Ag1 Al4 Zn3 (No. 12) / r²SCAN / elastic stiffness C11: 120 GPa / elastic stiffness C12: 63.8 GPa / elastic stiffness C13: 72.5 GPa / elastic stiffness C22: 137 GPa / elastic stiffness C23: 75.2 GPa / elastic stiffness C33: 146 GPa
Cu4 La3 Zn2 (No. 12) / r²SCAN / elastic stiffness C44: 14.4 GPa / elastic stiffness C55: 16.7 GPa / elastic stiffness C66: 12.5 GPa / elastic stiffness C15: -9.4 GPa / elastic stiffness C25: -12.0 GPa / elastic stiffness C35: -8.8 GPa
As2 In1 La1 O8 (No. 82) / r²SCAN / elastic stiffness C16: 17.1 GPa
As4 Ba3 Cu2 (No. 12) / r2SCAN+rVV10 / elastic stiffness C46: 0.0 GPa
ordered AgInTe0.5S1.5 (No. 5) / r2SCAN+rVV10 / elastic stiffness C11: 74.2 GPa / elastic stiffness C12: 48.4 GPa / elastic stiffness C13: 44.3 GPa / elastic stiffness C22: 61.9 GPa / elastic stiffness C23: 50.3 GPa / elastic stiffness C33: 75.3 GPa
Cl1 I2 N3 Sr6 (No. 164) / r2SCAN+rVV10 / elastic stiffness C11: 98.1 GPa / elastic stiffness C12: 31.0 GPa / elastic stiffness C13: 26.9 GPa / elastic stiffness C33: 90.3 GPa / elastic stiffness C44: 29.6 GPa / elastic stiffness C14: -6.8 GPa
La5 Te4 Zn1 (No. 87) / r2SCAN+rVV10 / elastic stiffness C11: 121 GPa / elastic stiffness C12: 34.4 GPa / elastic stiffness C13: 13.5 GPa / elastic stiffness C33: 148 GPa / elastic stiffness C44: 15.5 GPa / elastic stiffness C66: 31.3 GPa
Au2Sn (I4/mmm) / r²SCAN / elastic stiffness C11: 100 GPa / elastic stiffness C12: 77.2 GPa / elastic stiffness C13: 88.7 GPa / elastic stiffness C33: 217 GPa / elastic stiffness C44: 20.1 GPa / elastic stiffness C66: 17.7 GPa
Ag1 Au1 Ba2 Mg1 (No. 129) / r²SCAN / elastic stiffness C11: 41.6 GPa / elastic stiffness C12: 20.7 GPa / elastic stiffness C13: 16.4 GPa / elastic stiffness C33: 34.5 GPa / elastic stiffness C44: 9.8 GPa / elastic stiffness C66: 14.6 GPa
Cu2 Ge4 Sc3 (No. 12) / r²SCAN / elastic stiffness C11: 143 GPa / elastic stiffness C12: 93.7 GPa / elastic stiffness C13: 51.2 GPa / elastic stiffness C22: 196 GPa / elastic stiffness C23: 49.2 GPa / elastic stiffness C33: 224 GPa
C13H10BrNO2 (No. 2) / r2SCAN+rVV10 / elastic stiffness C45: -1.1 GPa / elastic stiffness C46: -2.2 GPa / elastic stiffness C56: -0.2 GPa
Cl1 Mo1 O4 Sm1 (No. 12) / r²SCAN / elastic stiffness C44: 11.9 GPa / elastic stiffness C55: 32.0 GPa / elastic stiffness C66: 5.1 GPa / elastic stiffness C15: 9.8 GPa / elastic stiffness C25: -4.3 GPa / elastic stiffness C35: -4.9 GPa
Ag3 P1 S4 (No. 31) / r²SCAN / elastic stiffness C44: 11.2 GPa / elastic stiffness C55: 13.0 GPa / elastic stiffness C66: 12.2 GPa
Ba2 Ni3 O8 (No. 12) / r2SCAN+U / elastic stiffness C46: 1.7 GPa
Co4 Ge6 In1 (No. 121) / r²SCAN / elastic stiffness C11: 243 GPa / elastic stiffness C12: 84.5 GPa / elastic stiffness C13: 84.0 GPa / elastic stiffness C33: 264 GPa / elastic stiffness C44: 78.5 GPa / elastic stiffness C66: 38.0 GPa
TaCrP (Pnma) / r²SCAN / elastic stiffness C44: 168 GPa / elastic stiffness C55: 130 GPa / elastic stiffness C66: 172 GPa